Calculated properties

| formula | symmetry | case | method | remark | result |
|---|---|---|---|---|---|
| Zr4RhGe | I422 | - | DFT (r2SCAN) | - | ε″ (interband, 0.5 eV) 109; ε″ (interband, 0.75 eV) 63; ε″ (interband, 1 eV) 48; ε″ (interband, 1.25 eV) 38; ε″ (interband, 1.5 eV) 36; ε″ (interband, 2 eV) 20 |
| CaAgAs | I4/mmm, tetragonal | - | DFT (PBEsol) | - | frequency of the lowest Γ-point optical mode (negative values denote imaginary frequencies) 76.61 cm⁻¹ |
| Tl3CeBi2Se6 | C2/m | - | r2SCAN+rVV10 shifted to the HSE06 gap | - | refractive index at 589 nm for light polarized along b 3.44; refractive index n for 589 nm light polarised nearly normal to the b–c plane 3.45; n (λ = 589 nm, E at 4° to c) 3.50 |
| ScZrNi4Al2 | P-6m2, hexagonal | - | DFT (r2SCAN) | - | bulk modulus B_0 143 GPa |
| SrCaSb | I4/mmm, tetragonal | - | DFT (r2SCAN) | - | fixed-lattice el-ph contribution to dE_g/dT at 300 K -0.23 meV/K; explicit (electron-phonon) part of the zero-point shift of E_g -45 meV; electron-phonon renormalization of the band gap at 300 K (fixed lattice) -95 meV |
| Ca2Ti2O5 | P4/mmm | on the lattice of Sr2Ti2O5 | vdW-DF3-opt2 | - | electronic DOS in a window of about ±0.2 eV centered on the Fermi energy 0.431 states/eV per atom |
| FePd2 | I4/mmm, tetragonal | - | DFT (PBEsol) | - | current-weighted average electron MFP ⟨ℓ⟩ at 300 K 75 nm; current spin polarization (majority spin positive) 87 % |
| SrMg2Ir4Si4 | I-42m, tetragonal | at a pressure of 5 GPa | MS0 | - | electronic DOS in a window of about ±0.4 eV centered on the Fermi energy 0.378 states/eV per atom |
| MgHfPt6 | P4/mmm, tetragonal | - | DFT (r2SCAN) | - | CIELAB lightness 80; color coordinate a* 0.00; colour coordinate b* -6; CIELAB chroma C* 6 |
| YBO3 (yttrium borate) | Cmcm, orthorhombic | - | DFT (r2SCAN) | - | effective mass of electrons along the crystallographic a axis 0.48 mₑ; electron effective mass along [001] 0.90 mₑ; m_e*[010] 2.0 mₑ |
| Sc2ZnN | Cmcm, orthorhombic | interstitial He atom | DFT (r2SCAN) | in a cell of 16 atoms | binding energy for single-He insertion -1.79 eV; relaxation volume of one He interstitial 4.8 Å^3 |
| ScAlN2 | P4/mmm | +1.6% biaxial strain in the (001) plane, other dimensions held | N12 | - | E_strain 7.887 meV atom⁻¹; direction-averaged in-plane stress σ_ip (positive for tension) 8.099 GPa |
| Lu6In3PN2 | C2/m, monoclinic | - | PET-OMat-S (machine-learned potential) | - | Hill shear modulus 51.03 GPa; isotropic Young's modulus in the Voigt–Reuss–Hill (VRH) scheme 125.5 GPa; ν_H 0.230; longitudinal sound velocity v_l (polycrystalline) 3.917 km/s; transverse acoustic velocity v_T in polycrystalline form 2.319 km/s; elastic Debye temperature θ_D 276.4 K |
| Cu3TaTe3S | R3m, rhombohedral | - | r2SCAN+rVV10 | - | E_above_hull 18 meV atom⁻¹; E_coh 4.31 eV atom⁻¹; ρ 6.70 g/cm³; formation energy per atom including spin-orbit coupling -0.388 eV atom⁻¹ |
| LiAgF4 | I4/mcm, tetragonal | - | DFT (r2SCAN) | - | mean atomic volume 12 Å³ per atom |
| Sc3AgC | Pm-3m, cubic | - | DFT (r2SCAN) | - | Sc 3d PDOS per atom integrated over occupied states 1.8; scandium 3d band centre (filled states only, Fermi level at zero) -1.75 eV; Ag 4d PDOS per atom integrated over occupied states 9.7; silver 4d band centre (filled states only, Fermi level at zero) -4.73 eV; C 2p PDOS per atom integrated over occupied states 3.6; carbon 2p band centre (filled states only, Fermi level at zero) -2.44 eV |